{"compound": "MnPd6Ag3", "space_group": "P21/m", "method": "r2SCAN", "mean Bader atomic volume of manganese [Å^3]": 11.3, "mean Bader atomic volume of palladium [Å^3]": 16.4, "mean Bader atomic volume of silver [Å^3]": 15.5}
{"compound": "Ta3C", "space_group": "R-3m", "method": "r2SCAN", "shortest Ta–C bond length [Å]": 2.18, "Ta–Ta nearest-neighbor distance [Å]": 3.00}
{"compound": "GaRhSe3", "space_group": "Pnma", "method": "r²SCAN+rVV10", "E_form [eV atom⁻¹]": -0.6}
{"compound": "BiPdSr", "space_group": "I41md", "method": "r²SCAN+rVV10", "Sr 4d projected DOS at the Fermi level (states/eV per Sr atom)": 0.20, "Pd 4d projected DOS at the Fermi level (states/eV per Pd atom)": 0.27, "Bi 6s projected DOS at the Fermi level (states/eV per Bi atom)": 0.015, "Bi 6p projected DOS at the Fermi level (states/eV per Bi atom)": 0.55}